CaPtAgGe2 (space group I-4m2) was studied in r²SCAN, where its lowest optical phonon frequency at Γ (imaginary shown as negative) equals 42.81 cm^-1.

Within PBEsol, CaIr2SiPb (space group I4mm) is found to have a lowest optical phonon frequency at Γ (imaginary shown as negative) of 93.29 cm^-1.

Within PBEsol, monoclinic Rb2InLuS4 (space group P2/m, #10) (keeping the Rb2InScS4 lattice) is found to have a lowest optical phonon frequency at Γ (imaginary shown as negative) of 55.55 cm^-1, a direction-averaged optical dielectric constant of 5.610 and a zero-frequency electronic refractive index (directional average) of 2.369.

hexagonal BaSi2 (space group P6/mmm, #191) (-0.5% [11-20] uniaxial strain) was studied in BEEF-vdW, where its lowest optical phonon frequency at Γ (imaginary shown as negative) equals -67.54 cm^-1.

Within PBEsol, CaBiN (space group Pmmn) is found to have a lowest optical phonon frequency at Γ (imaginary shown as negative) of 23.28 cm^-1.

Within r²SCAN, rhombohedral CuAlSn2O6 (space group R3, #146) is found to have a lowest optical phonon frequency at Γ (imaginary shown as negative) of 96.74 cm^-1.

trigonal ordered Cd0.75Mg0.25S0.5Te0.5 (space group P3m1, #156) (external pressure of 6 GPa) was studied in r²SCAN, where its lowest optical phonon frequency at Γ (imaginary shown as negative) equals 14.26 cm^-1.

tetragonal W2Al (space group I4/mcm, #140) was studied in r²SCAN, where its lowest optical phonon frequency at Γ (imaginary shown as negative) equals 97.07 cm^-1.

Within PET-OMAD-S (machine-learned potential), TiV2Ga3 (space group Cmmm) (+2.4% uniaxial strain along [010]) is found to have a lowest optical phonon frequency at Γ (imaginary shown as negative) of 164.1 cm^-1.

Within rVV10, rhombohedral HfPt2Te6 (space group R-3, #148) is found to have a lowest optical phonon frequency at Γ (imaginary shown as negative) of -50.19 cm^-1.

tetragonal K2ZnCl4 (space group I4/mmm, #139) (keeping the Rb2ZnCl4 lattice) was studied in HSE06, where its lowest optical phonon frequency at Γ (imaginary shown as negative) equals 40.01 cm^-1.

Within PBEsol, tetragonal Au2AgZn (space group P4/mmm, #123) is found to have a lowest optical phonon frequency at Γ (imaginary shown as negative) of 63.38 cm^-1.

orthorhombic ordered Na0.5Rb0.5O (space group Imm2, #44) was studied in MACE-MPA-0 (machine-learned potential), where its lowest optical phonon frequency at Γ (imaginary shown as negative) equals 117.3 cm^-1.

Pb4S2SeTe (space group Cm) was studied in PBEsol, where its lowest optical phonon frequency at Γ (imaginary shown as negative) equals 16.55 cm^-1.

Within HSE06, rhombohedral RbAu3Si (space group R3m, #160) (+1% isotropic strain within the (11-20) plane) is found to have a lowest optical phonon frequency at Γ (imaginary shown as negative) of 43.26 cm^-1.

tetragonal Ag2ZnSnS4 (space group I-42m, #121) (+1.5% biaxial strain parallel to (001), zero out-of-plane strain) was studied in CAM-B3LYP, where its lowest optical phonon frequency at Γ (imaginary shown as negative) equals 54.89 cm^-1.

Within r²SCAN, Sr2RuGa (space group R3m) (-0.75% biaxial strain in the (0001) plane) is found to have a lowest optical phonon frequency at Γ (imaginary shown as negative) of 71.09 cm^-1.

tetragonal LuInV2O8 (space group I-4, #82) was studied in PET-OMat-S (machine-learned potential), where its lowest optical phonon frequency at Γ (imaginary shown as negative) equals 112.5 cm^-1.

tetragonal Ti2W (space group I4/mmm, #139) (-3% isotropic strain within the (001) plane) was studied in vdW-DF2, where its lowest optical phonon frequency at Γ (imaginary shown as negative) equals 172.7 cm^-1.

Within r²SCAN, trigonal ordered Cd0.5Mg0.5Se0.25Te0.75 (space group P3m1, #156) (applied [1-100]–[11-20] shear of +3%) is found to have a lowest optical phonon frequency at Γ (imaginary shown as negative) of 24.48 cm^-1, a direction-averaged optical dielectric constant of 5.866 and a zero-frequency electronic refractive index (directional average) of 2.422.

Within r²SCAN, monoclinic Cd2ZnSe3 (space group Cc, #9) is found to have a lowest optical phonon frequency at Γ (imaginary shown as negative) of 38.10 cm^-1.

tetragonal Mn5Rh (space group P4/mmm, #123) was studied in PBEsol, where its lowest optical phonon frequency at Γ (imaginary shown as negative) equals 124.5 cm^-1.

Y2TeSeF2 (space group C2/m) was studied in r²SCAN, where its lowest optical phonon frequency at Γ (imaginary shown as negative) equals 33.93 cm^-1, its direction-averaged optical dielectric constant equals 5.765 and its zero-frequency electronic refractive index (directional average) equals 2.401.

Within PBEsol, trigonal ordered Cd0.25Hg0.25Zn0.5Se (space group P3m1, #156) (external pressure of 4 GPa) is found to have a lowest optical phonon frequency at Γ (imaginary shown as negative) of 11.27 cm^-1.